## SiSe₂ (space group P2₁/c, No. 14)
r2SCAN+rVV10 and r2SCAN results
electron Frohlich coupling: 0.676
electron polaron binding: 31 meV
mean longitudinal polar phonon: 46 meV

## ordered Hf₀.₇₅Zr₀.₂₅O₂ (space group Amm2, No. 38)
GW (G0W0@PBEsol) results
computed widest gap near the Fermi level: 6.079 eV
computed gap between filled and empty levels: 6.079 eV

## CuLa₂BaO₅ (space group I4/mcm, No. 140)
HSE results
sizes of the largest moments within atomic spheres (Cu): 0.70 μB

## PuRb₂Cs₂O₆ (space group C2/m, No. 12)
r2SCAN shifted to the HSE06 gap + spin-orbit coupling results
refractive index at long wavelengths: 1.82
electronic permittivity: 3.30
refractive index at 589 nm: 1.90
birefringence at long wavelengths: 0.034
birefringence at 589 nm: 0.049
onset of direct absorption at 1 per μm: 2.71 eV

## PtMnF₆ (space group R3̄, No. 148), +3% strain applied along the [112̄0] axis
GGA-PBEsol results
highest zone-centre vibration of the computed cell: 545.1 cm⁻¹
largest spin moment on one atom: 3.902 μB
energy relative to the unstrained cell: 1.057 meV/atom
uniaxial stress, positive in tension: 0.844 GPa

## Ag₂PdMo (space group P2₁/m, No. 11)
r²SCAN results
density: 10.66 g/cm³
energy above competing phases: 35 meV/atom
cohesive energy: 3.89 eV/atom
states at Fermi level: 0.31 per eV per atom

## ordered BaSe₁.₅S₀.₅ (space group P1, No. 1)
HSE06 + spin-orbit coupling results
undoped carriers of each sign (900 K): 8.3e+15 per cm³

## NiPtP4 (space group P21/c), element: Pt
r2SCAN, harmonic results
root-mean-square displacement of Pt along one axis at 298 K by r2SCAN: 0.048 Å

## Zn₈AuCu₂ (space group Imm2, No. 44)
r²SCAN results
bulk modulus: 109 GPa

## HfO2 (space group Pca21), Si on Hf's site next to a vacancy of Hf
PBE0 results
remark: the host may rearrange around Si_Hf–v_Hf(0); the host may rearrange around Si_Hf–v_Hf(-2)
transition level above valence band (0/-2): 2.15 eV

## Mn6Cu3Ga (space group C2)
r²SCAN results
density: 7.11 g/cm³
energy above competing phases: 76 meV/atom
cohesive energy: 3.46 eV/atom
states at Fermi level: 0.53 per eV per atom

## Nb, dilute-limit Cu incorporation
r²SCAN results
remark: it replaces Nb
heat of solution from its element: 0.47 eV
heat of solution at saturation: 0.50 eV
change of volume: -5.9 Å³ per solute atom
strongest binding with a neighbouring vacancy: 0.43 eV

## NbHf₃C₂As₂ (space group P3m1, No. 156)
r²SCAN results
field gradient Vzz (Nb): -2.31 ×10²¹ V/m²
field gradient's asymmetry (Nb): 0.00
quadrupole coupling size (Nb): 17.9 MHz
highest NQR line (Nb): 2.98 MHz

## PbLi₂GeS₄ (space group I4̄2m, No. 121)
derived from r2SCAN and from the RPA on the volume (on r2SCAN's orbitals) results
shrinkage by the RPA: 2.5 %

## Al₄AgCu₃Y₂ (space group P4̄m2, No. 115)
r²SCAN results
field gradient Vzz (Y): 3.25 ×10²¹ V/m²
field gradient's asymmetry (Y): 0.01
field gradient Vzz (Ag): -3.46 ×10²¹ V/m²
field gradient's asymmetry (Ag): 0.00

## AuCuAgNaS₂ (space group P2/c, No. 13)
r²SCAN results
density: 6.43 g/cm³
energy above competing phases: 23 meV/atom
cohesive energy: 3.35 eV/atom

## W₃Ta₄Ti (space group Pmmm, No. 47)
r²SCAN results
remark: metallic, and in good metals electrons carry most of the heat
bulk over shear modulus: 2.80
longitudinal sound speed: 4.56 km/s
transverse sound speed: 2.24 km/s
mean sound speed: 2.52 km/s
Debye temperature: 292 K
minimum lattice thermal conductivity: 0.76 W/(m K)

## VCa₂O₄Cl (space group Pbcm, No. 57), S_Cl
HSE results
transition level above valence band (+3/+2): 0.98 eV
transition level below conduction band (+3/+2): 3.95 eV
transition level above valence band (+2/+1): 1.03 eV
transition level below conduction band (+2/+1): 3.90 eV
transition level above valence band (+1/0): 2.01 eV
transition level below conduction band (+1/0): 2.92 eV

## Mn₂Mg₂SeTe₃ (space group P4̄m2, No. 115)
HSE results
remark: not the ground state
lowest optical phonon at the zone centre (negative if imaginary): 43.34 cm⁻¹

## Ag₂BaGeSe₂S₂ (space group C2, No. 5)
r2SCAN+rVV10 and r2SCAN results
largest shear thickness coupling k2: 2.6 %
largest clamped film e31f: 0.27 C/m²
largest harvesting figure: 0.58 GPa

## amorphous hafnium aluminum strontium titanium oxide (Al/(Hf+Al+Sr+Ti) = 0.24, Sr/(Hf+Al+Sr+Ti) = 0.16, Ti/(Hf+Al+Sr+Ti) = 0.09)
r2SCAN+rVV10 results
remark: a learned potential made the glass
density: 6.853 g/cm³
Young's modulus: 121.807 GPa
mean coordination of the cations: 5.955
mean bond length: 2.138 Å
formation energy: -3.531 eV/atom

## V₄O₃F₉ (space group P1, No. 1)
r2SCAN+U results
energy above hull: 2 meV/atom
density: 3.51 g/cm³

## SnZr₂Sc (space group P4/mmm, No. 123)
r²SCAN results
Neel temperature: 56 K
mean field temperature: 61 K
Curie Weiss temperature: 3.3 K
magnon bandwidth: 90 meV

## GaMg (space group I4₁/a, No. 88)
r²SCAN results
mean Bader basin volume (Mg): 7.2 Å³
mean Bader basin volume (Ga): 30.7 Å³

## UZr4N5 (space group I4/m)
r²SCAN results
shear modulus: 141 GPa
Young's modulus: 351 GPa

## Sb₂Te₂S (space group R3̄m, No. 166), Hᵢ
DD-RSH-CAM results
transition level above valence band (+1/0): 0.31 eV
transition level below conduction band (+1/0): 0.00 eV

## KClF₆ (space group R3̄, No. 148)
HSE results
computed band gap: 4.63 eV

## ScPdZnIn (space group F-43m)
r²SCAN results
mean Bader basin volume (Sc): 11.2 Å³
mean Bader basin volume (Pd): 22.1 Å³
mean Bader basin volume (Zn): 17.1 Å³
mean Bader basin volume (In): 19.7 Å³

## Cu₂MgMn₄P₆O₂₄ (space group P1, No. 1)
HSE results
computed band gap: 2.89 eV

## (001) Fe₂SrP₂ surface (space group I4/mmm, No. 139), top layer half a plane of Sr, then P
r²SCAN results
moment within spheres of topmost atoms (Fe): 2.51 μB

## SrAg2SnSe3S (space group P1)
r2SCAN+rVV10 and r2SCAN results
remark: signs depend on the cell's orientation
piezoelectric strain coefficient (d21): 1.1 pC/N
piezoelectric strain coefficient (d22): -0.8 pC/N
piezoelectric strain coefficient (d23): -1.7 pC/N
piezoelectric strain coefficient (d24): 7.7 pC/N
piezoelectric strain coefficient (d25): -10.7 pC/N
piezoelectric strain coefficient (d26): 2.4 pC/N

## Ba2Mg6Sn3 (space group P-62m)
r²SCAN results
resistivity times mean free path along worst axis: 85.6 ×10⁻¹⁶ Ω m²